Calculated properties

hexagonal lanthanum oxide, vacancy-mediated yttrium diffusion on the lanthanum sublattice, q = -3 by HSE06 → migration energy in the (0 0 1) plane 1.91 eV, maximum E_saddle among steps that move the dopant 1.91 eV
4H-silicon carbide, iron diffusing interstitially, q = 0, unpaired electrons: 2 by HSE06 (remark: this method missed its lab check) → diffusion barrier in the (0 0 1) plane 2.01 eV
zinc-blende gallium antimonide, magnesium diffusing interstitially, q = +2 by HSE06 → barrier to long-range migration in three dimensions 0.67 eV
Cu2(PO4)F [C2/c], fluorine diffusing interstitially, ion charge: -1, path: the easiest by r2SCAN on a learned potential's paths → activation energy for migration 0.10 eV